Calculated properties

PET-OMAD-S (machine-learned potential) predicts that Al<sub>5</sub>P<sub>2</sub>AsSb<sub>2</sub> in Cm has a cell volume V (40 atoms) of 960.2 Å³.